Calculated properties

pyrochlore yttrium digermanate [Fd-3m, cubic]; r2SCAN+U; unit cell volume (88 atoms) 975.0 Å³
Li2PdS2 [Immm, orthorhombic]; PBEsol; cell volume 178.5 Å³; number of atoms in the cell 10
cupric selenide (CuSe) [F-43m, cubic]; PBE; unit cell volume (Z = 4) 166.2 Å³; volume per atom 20.78 Å³
AuSn2 [Fm-3m, cubic]; r2SCAN; cell volume 304.1 Å³; number of atoms in the cell 12
C6H2Br2N2O [P212121, orthorhombic]; r2SCAN+D3(BJ); unit cell volume 729.7 Å³; number of atoms in the cell 52
Ba3Tb2P4S16 [Pbcn]; SCAN; unit cell volume (Z = 4) 2520 Å³
KAuZn [P4/nmm, tetragonal]; r2SCAN; conventional cell volume (6 atoms) 159.3 Å³; volume per atom 26.55 Å³
In4SbAs3 [Cm, monoclinic]; PBE; unit cell volume 1001 Å³; number of formula units Z 4; volume per atom 31.28 Å³
ThNiCH [Pmmm, orthorhombic]; PBEsol; unit cell volume 49.80 Å³; number of formula units Z 1; volume per atom 12.45 Å³
IrRh3 [Pm-3m]; r2SCAN+SOC; unit cell volume (Z = 1) 55.40 Å³
Ta2VC2 [R-3m]; MS1; unit cell volume (hexagonal axes, 15 atoms) 177.0 Å³; volume per atom 11.80 Å³
half-Heusler ZrPdSn; r2SCAN; volume of the unit cell (12 atoms) 256.9 Å³
Mg4Pt2GaSi [P-6m2]; HISS; volume of the unit cell (8 atoms) 137.2 Å³
HfSiC2 [P-4m2]; RPBE; conventional cell volume 54.20 Å³; number of formula units Z 1; volume per atom 13.55 Å³
TaNb2N5 [Cmc21, orthorhombic]; MACE-MPA-0 (machine-learned potential); volume of the unit cell (32 atoms) 419.4 Å³
C7H7ClO4 [P-1, triclinic]; PET-MAD-S 1.6+D3(BJ) (machine-learned potential); cell volume 381.2 Å³; number of atoms in the cell 38